| formula | space group | theory | remark | magnetic moment [μB per formula unit] |
|---|---|---|---|---|
| Fe7Ti5O18 | P1 | r2SCAN+U | - | 20.00 |
| NaMnSb | P4/nmm | PBEsol | - | 0.00 |
| Mg7Be8InS16 | P-4 | r2SCANh | - | 0.00 |
| rhombohedral La1 N1 S1 Zn1 | R3m | r2SCAN+rVV10 | - | 0.00 |
| monoclinic Am1 S2 | P21/m | LDA | not the ground state | 0.00 |
| monoclinic As3 Au2 | C2/m | r2SCAN | - | 0.00 |
| triclinic Bi2 Co1 Cu1 O6 | P1 | HSE06+D3 | - | 0.00 |
| BaCaFe4O7 | Cc | r2SCAN+U | - | 0.00 |